Simulation summary

orthorhombic Pd5Tl (Cmmm)
functional: PET-OMat-S (machine-learned potential)
minimum optical phonon frequency ω_min at the Γ point (imaginary modes negative): 93.49 cm⁻¹

Ca2Mg2As3 (C2/m), (010) surface, ending in Ca2Mg2As3 over Ca2Mg2As3, from the bulk band edges
functional: HSE
surface ionization energy: 4.24 eV